Computed values

MgHfNi<sub>2</sub>Bi<sub>2</sub> [I-42d, no. 122] by r²SCAN+SOC (remark: The undoped crystal's own electrons and holes change the coefficient by 10 μV/K or more up to 10¹⁸ per cm³ at 300 K, up to 10¹⁹ at 600 K and up to 10²⁰ at 900 K, and the second set's often at heavier doping and lower temperature too. Those values hang on the gap, and on giving electrons and holes the same relaxation time. HSE06 gives these bands a gap of 0.26 eV) => σ/τ at zero doping and T = 300 K 0.048 ×10¹⁸ per Ω m s, σ/τ at zero doping and T = 600 K 0.94 ×10¹⁸ per Ω m s, σ/τ at zero doping and T = 900 K 3.3 ×10¹⁸ per Ω m s
K2BaCd2O4 [C2/m] by DFT-r2SCAN => electron effective mass along a direction 21° from [101] 0.32 mₑ, electron effective mass along [10−1] 0.68 mₑ, m<sub>e</sub>* along b 0.71 mₑ
CuGePTe [R3m, no. 160] by DFT-HSE06 => min. optical phonon freq. at Γ (imag. as negative) 52.57 1/cm
BaV(PO4)2 [P-1] by r²SCAN+U => elastic stiffness constant C<sub>11</sub> 124 GPa, elastic stiffness constant C<sub>12</sub> 3.8 GPa, elastic stiffness constant C<sub>13</sub> 33.1 GPa, elastic stiffness constant C<sub>22</sub> 98.7 GPa, elastic stiffness constant C<sub>23</sub> 25.3 GPa, elastic stiffness constant C<sub>33</sub> 77.0 GPa
ScZrTi<sub>2</sub>Sb<sub>2</sub> [I4mm, no. 107] by DFT-r2SCAN => elastic stiffness constant C<sub>11</sub> 147 GPa, elastic stiffness constant C<sub>12</sub> 87.4 GPa, elastic stiffness constant C<sub>13</sub> 73.2 GPa, elastic stiffness constant C<sub>33</sub> 201 GPa, elastic stiffness constant C<sub>44</sub> 52.4 GPa, elastic stiffness constant C<sub>66</sub> 110 GPa
Ba<sub>2</sub>FeSbO<sub>6</sub> [Fm-3m, no. 225] by r²SCAN+U => square root of the per-axis mean-square displacement (MSD) of Ba at 0 K 0.034 Å, square root of the per-axis mean-square displacement (MSD) of Fe at 0 K 0.039 Å, square root of the per-axis mean-square displacement (MSD) of Sb at 0 K 0.027 Å, square root of the per-axis mean-square displacement (MSD) of O at 0 K 0.057 Å
Ta<sub>10</sub>Ge<sub>7</sub> [P-31m, no. 162] by DFT-r2SCAN => computed band gap in the presence of spin-orbit coupling 0.00 eV
Hf<sub>2</sub>Ni<sub>9</sub>Al [P4/mmm, no. 123], V<sub>Ni</sub><sup>×</sup> center (site 4 of 4), 48-atom cell by DFT-PBEsol => density of states within about 0.4 eV of the Fermi energy 0.727 states/eV per atom